Calculated properties

- γ-InSe (R3m), electrons: r2SCAN with spin–orbit coupling Seebeck coefficient at room temperature and a carrier concentration of 1e+18 cm⁻³ -228 μV/K, Seebeck coefficient at room temperature and a carrier concentration of 1e+19 cm⁻³ -79 μV/K, Seebeck coefficient at room temperature and a carrier concentration of 1e+20 cm⁻³ -22 μV/K
- trigonal YbSnTeO6 (P312, no. 149): r²SCAN 2p-projected electron count per O site in the occupied bands 4.8, mean energy of the filled oxygen 2p states measured from the Fermi level -5.78 eV
- double perovskite La2MgGeO6: r²SCAN effective mass of conduction electrons within the a–b plane 2.1 m_e, electron effective mass along c 1.9 m_e
- orthorhombic Li2CuRuF8 (Cmmm, no. 65): r2SCAN+U 3d-projected electron count per Cu site in the occupied bands 9.1, barycentre of the filled part of the Cu 3d band referenced to the valence band edge E_v -3.62 eV, 4d-projected electron count per Ru site in the occupied bands 5.6, barycentre of the filled part of the Ru 4d band referenced to the valence band edge E_v -3.84 eV, 2p-projected electron count per F site in the occupied bands 5.6, barycentre of the filled part of the F 2p band referenced to the valence band edge E_v -4.38 eV
- tetragonal ScHf2Ir3 (P4/mmm, no. 123): r²SCAN Fermi-level density of states g(E_F) in the presence of SOC 0.54 per eV per atom, SOC-corrected cohesive energy 6.89 eV per atom
- triclinic ZrS2Br2 (P-1, no. 2), ultrathin sheet, number of layers: 2: rVV10 cleavage energy E_cl 0.29 J m-2
- monoclinic Cs2CaCd2S4 (C2/m, no. 12): MACE-MPA-0 (machine-learned potential) lowest zone-center optical phonon frequency (negative if imaginary) 38.50 cm^-1
- triclinic Al17O21N3 (P1, no. 1), missing nitrogen atom, site at 0.86 0.09 0.84, multiplicity 1, Wyckoff letter a: r2SCAN with HSE06 band edges (remark: further charges may be stable) FWHM at room temperature of the luminescence from electron capture by a centre of charge +2 0.79 eV
- cubic BaCaAgZn (F-43m, no. 216): r²SCAN ⟨ε_2^inter⟩ (800–2500 nm) 27
- VCrPt2 (P4/mmm): r²SCAN magnitude of m_s(V) with SOC 1.59 μ_B, magnitude of m_s(Cr) with SOC 2.86 μ_B, total spin magnetic moment with spin-orbit coupling 1.29 μB per formula unit
- monoclinic UTiI6 (C2/m, no. 12): r2SCAN+U+rVV10 m_e* at 10° from the ab-plane normal 0.88 m_e, electron effective mass m_e* at 10° from a 6.2 m_e
- tetragonal NaHgI (I4/mmm, no. 139): r2SCAN+rVV10 mean atomic volume 31.5 A^3/atom
- orthorhombic Sc2RhCuIn4 (Amm2, no. 38): r²SCAN colour parameter L* 75, a* 3, CIE 1976 b* coordinate -2, colour coordinate C* (CIELAB) 3
- triclinic Pt2VS6 (P-1, no. 2), evaluated at temperature T = 300 K: r2SCAN+rVV10 median velocity of phonons carrying heat along the worst-conducting direction 1.2 km s⁻¹, median relaxation time of heat-carrying phonons along the lowest-κ direction 39 ps
- triclinic Nb2MoO8 (P1, no. 1), substitutional nitrogen impurity at the oxygen site, lattice site 1a (0.24 0.58 0.63), growth environment most favourable for its incorporation: r2SCAN with HSE06 band edges (remark: further charges may be stable) defect formation energy at mid-gap 4.23 eV
- hexagonal YCd2 (P6/mmm, no. 191): r²SCAN rigidity modulus 37.0 GPa, Young's modulus 92.5 GPa, Poisson ratio (ν) 0.25, ρ 7.14 g/cm^3, hydrostatic bulk modulus 60.1 GPa, universal anisotropy index A^U 0.34